Calculated properties

CuRhSe4(100) slab (space group P2/m, No. 10), 14.4 Å thick layer by r2SCAN meta-GGA → mean distance to the nearest neighbour 2.403 Å, distance between the film's outermost nuclei 13.08 Å, shortest distance between two atoms 2.359 Å
silicon monotelluride (space group R-3m, No. 166), freestanding sheet, layer count 1 by r2SCAN+rVV10 → mean distance to the nearest neighbour 2.669 Å, height between the outermost atoms 4.475 Å, lattice constant a 3.857 Å
Nb2WTiC4 (space group R3m), (11-20) surface, 6.2 Å film by r2SCAN meta-GGA → mean distance to the nearest neighbour 2.069 Å, distance between the film's outermost nuclei 4.726 Å, shortest distance between two atoms 1.993 Å
Nb2PtS8Ti (space group P3m1, No. 156), ε_biax = +2.4% in the (0001) plane, all other strains zero by r2SCAN+D3(BJ) → mean distance to the nearest neighbour 2.456 Å, shortest distance from Nb to its first shell of neighbours 2.500 Å, longest distance from Nb to its first shell of neighbours 2.502 Å